As12 Be8 Mn1 P4 Si7 (P1, triclinic) | DFT-r2SCAN | unit cell volume (Z = 1) 590.1 Å³
L12 Fe₃Ga (Pm3̄m, cubic) | r²SCAN+rVV10 | volume of the conventional unit cell 47.80 Å³ | number of atoms in the cell 4 | volume per atom 11.95 Å³
Cu1 Mn1 O6 Sm2 (P2₁/c, monoclinic) | DFT-HSE06 | unit cell volume (20 atoms) 225.6 Å³
Ge1 Ru4 Si3 (R3, rhombohedral) | PET-MAD-S 1.6 (machine-learned potential) | conventional cell volume (hexagonal axes) 322.0 Å³ | number of formula units Z 3